Formula, Symmetry, Theory, B/G ratio, P-wave velocity VP [km s⁻¹], vt [km s⁻¹], Average sound velocity [km s⁻¹], T_Debye [K], "κL,min [W m⁻¹ K⁻¹]"
triclinic In4Sn3O12, #2, r2SCAN, 2.61, 6.16, 3.10, 3.48, 450, 1.3